{"formula": "monoclinic Bi2In4S9 (001) deposited on cubic Si (110), coincidence cell 2", "xc": "r2SCAN+rVV10 with HSE06 band edges", "valence band step from Si to Bi2In4S9 [eV]": -1.02, "conduction band step from Si to Bi2In4S9 [eV]": 0.172}
{"formula": "BaNi2Al2", "sg": "P4/nmm", "xc": "r²SCAN", "reflectivity for light of wavelength 450 nm [%]": 45, "reflectivity for light of wavelength 550 nm [%]": 56, "reflectivity for light of wavelength 633 nm [%]": 62, "reflectivity for light of wavelength 650 nm [%]": 62}
{"formula": "Sc5SiSe5", "sg": "C2/m", "xc": "r²SCAN", "bare Drude plasma energy [eV]": 2.83, "lowest bare plasma energy over all polarisations [eV]": 2.55, "energy of the lowest plasmon mode [eV]": 0.90, "extent of the optically clear region above the plasmon energy [eV]": 0.12, "solar-weighted absorptance of an optically thick sample [%]": 66, "VLT (10 nm film) [%]": 47}
{"formula": "W2Co3PtNi2", "sg": "Pmm2", "case": "under uniaxial strain of +1.5% in the [001] direction", "xc": "GGA-PBEsol", "atomic volume [Å³/atom]": 12.1}